Computed values

When CuGa5Te8 [P-42m] is calculated with r²SCAN+rVV10, the vibrational entropy S_vib at T = 50 K is 98 J/(mol K), the vibrational entropy S_vib at T = 100 K is 242 J/(mol K), the vibrational entropy S_vib at T = 200 K is 447 J/(mol K), the vibrational entropy S_vib at T = 298 K is 577 J/(mol K), the vibrational entropy S_vib at T = 600 K is 816 J/(mol K) and the vibrational entropy S_vib at T = 1000 K is 994 J/(mol K).

We ran DFT-r2SCAN on Fe10Si [C2/m] and found that its E above hull is 0.0 meV/atom, its E_coh is 4.76 eV/atom, its Fermi-level density of states is 0.46 per eV per atom, its γ_bare is 12.1 mJ/(mol K²) and its crystal density is 7.67 g/cm3.